MACE-MPA-0 (machine-learned potential) run on Ba2AlO3Cl in P4/nmm finished: volume of the unit cell (14 atoms) = 250.4 Å³
MACE-MPA-0 (machine-learned potential) run on LaTiSO6 in P312 finished: unit cell volume (Z = 1) = 109.9 Å³
DFT (PBEsol) run on Mo2SnSi in R3m finished: cell volume V (hexagonal axes, 12 atoms) = 196.2 Å³
MACE-MPA-0 (machine-learned potential) run on La2GaAlO6 in R-3 finished: cell volume V (hexagonal axes, 30 atoms) = 349.3 Å³, volume per atom = 11.64 Å³
DFT (r2SCAN) run on MgGaAl in Pnma finished: unit-cell volume = 219.4 Å³, number of formula units Z = 4
r2SCAN+rVV10 run on Ra2TiO4 in Cmcm finished: volume of the conventional unit cell (28 atoms) = 455.8 Å³
DFT (LDA) run on LaRu4Sb12 in Im-3 finished: unit cell volume (Z = 2) = 780.3 Å³, volume per atom = 22.95 Å³
PET-OMAD-S (machine-learned potential) run on GeSi9C2 in Pm finished: cell volume V = 194.9 Å³, number of atoms in the cell = 12
DFT (PBEsol) run on A15 Nb3Sn in Pm-3n finished: volume of the unit cell = 145.2 Å³, number of formula units Z = 2
DFT (r2SCAN) run on CsCoF4 in P4/mmm finished: unit cell volume (Z = 1) = 98.16 Å³
DFT (LDA) run on NaMgSb in P4/nmm finished: cell volume V = 154.5 Å³, number of atoms in the cell = 6, volume per atom = 25.75 Å³
SevenNet-l3i5 (machine-learned potential) run on BaVS3 in P6_3/mmc finished: unit cell volume (10 atoms) = 224.2 Å³, volume per atom = 22.42 Å³